Q: What does r²SCAN give for CuPd7O12 in P2/m?
A: The cell volume is 224.2 Å³ and the number of formula units Z is 1.

Task: estimate the r2SCAN+rVV10 result for Ba₃CeMgS₆ in R3̄c.
Answer: cell volume (hexagonal axes, Z = 6) 1729 Å³